DFT results

Within r2SCAN+D3(BJ), C10H5ClF2N2OS (P-1) is found to have a calculated E_gap of 2.89 eV.
Within r2SCAN, BaCa2(CO3)2F2 (Cmcm) is found to have a calculated E_gap of 5.43 eV.